First-principles data

- Mo3Se4 (R-3m), on the lattice of Bi3Se4: rVV10 near-Fermi-level density of states (DOS, window half-width ≈ 0.2 eV) 0.838 states/eV per atom, second-order elastic constant C11 141.2 GPa, second-order elastic constant C12 37.15 GPa, second-order elastic constant C13 0.40 GPa, second-order elastic constant C33 -2.21 GPa, second-order elastic constant C44 -1.09 GPa
- AgCuZnGeTe4 (I-4, no. 82), biaxial ε∥ = +0.75%, (001) plane: PBEsol near-Fermi-level density of states (DOS, window half-width ≈ 0.2 eV) 0.124 states/eV per atom, strain energy Es 0.526 meV/atom, average in-plane normal stress (+ tensile, − compressive) 0.388 GPa
- PtSb2 (Fm-3m, no. 225): WC near-Fermi-level density of states (DOS, window half-width ≈ 0.2 eV) 0.342 states/eV per atom, average electron speed at the Fermi level 7.233 10⁵ m/s
- Mn2Fe3Pd2 (I4mm, no. 107): r²SCAN (remark: doubtful: the cells may be in different spin or electronic states, so their differences needn't come from the stated change) near-Fermi-level density of states (DOS, window half-width ≈ 0.2 eV) 0.789 states/eV per atom, spin polarisation near the Fermi level -19.69 %, maximum atom-resolved spin moment 3.506 μ_B